Calculated properties

r²SCAN+rVV10 gives HgZn2Be2S5 (Cmc21) a total spin moment of 0.00 μB/formula unit.
r2SCAN predicts that Co₄Pd (P3̄m1) (remark: another spin order may be lower) has a magnetic moment of 7.67 μB/formula unit.
PBE predicts that CdHgNi₄O₈ (F4̄3m) (remark: another spin order may be lower) has a magnetic moment of 3.94 μB per formula unit.
r²SCAN+rVV10 predicts that ZrBrCl (P21/m) has a magnetic moment per formula unit of 0.00 μB.
r2SCAN predicts that Ag4Au4Cd (I4/mmm) has a magnetic moment per formula unit of 0.00 μB.
r²SCAN+U gives Zn3Co2Fe12O24 (Imm2) a magnetic moment per formula unit of 32.00 μB.
HSE06 gives alpha-NaMnO₂ (remark: not the ground state) a magnetic moment per formula unit of 4.0 μB.
r²SCAN+rVV10 gives BeMn₄Se₂Te₃ (Cm) (remark: not the ground state) a magnetic moment per formula unit of 20.0 μB.